Ta4Ni3 in P6/mmm, No. 191 | r²SCAN | magnetic moment: 0.00 μB/formula unit